Hf<sub>3</sub>AlC (hafnium aluminum carbide) in Cmcm, #63
functional: DFT-r2SCAN
net magnetic moment: 0.00 μB/formula unit

intermetallic MnPt<sub>2</sub> in Pnma, #62
functional: DFT-r2SCAN
net moment: 0.00 μB/formula unit

SnGe9 in P-1
functional: r2SCAN+rVV10
magnetic moment: 0.00 μB per formula unit

intermetallic ZrPtCoZn in I-4m2, #119
functional: DFT-PBEsol
remark: another spin order may be lower
total spin moment per formula unit: 0.97 μB